Computed values

r2SCAN+U run on Na2Fe(SO4)F3 (P21/m) finished: E_f = -2.28 eV per atom
r2SCAN+U run on SrNi2F6 (P-31m) finished: E_f = -2.94 eV per atom
r2SCAN run on Y3Co4B4C3 (I4/mmm) finished: E_f = -0.43 eV per atom
r2SCAN+rVV10+SOC run on Ba4Pb2BiAsSb2 (Pm) (remark: doubtful: it includes the strain energy of another functional's geometry) finished: E_f = -0.90 eV per atom
r2SCAN run on FeCoPd10 (P3m1) finished: E_f = -0.05 eV per atom
PET-MAD-S 1.6 (machine-learned potential) run on Hg4PoTe3 (Pm-3m) finished: E_f = -0.04 eV per atom
r2SCAN+rVV10 run on Sr2CaZnN (P4/mmm) finished: E_f = -0.49 eV per atom
r2SCAN+rVV10 run on KTlTaCl6 (P-31c) finished: E_f = -1.65 eV per atom
r2SCAN run on SrMg2PtIn (I4mm) finished: E_f = -0.59 eV per atom
r2SCAN run on Sr3Ac2N4 (C2/m) finished: E_f = -0.90 eV per atom
r2SCAN run on TaVRhPt (Pmmm) finished: E_f = -0.61 eV per atom
r2SCAN+U run on Ni(SO4)2 (R3) finished: E_f = -1.15 eV per atom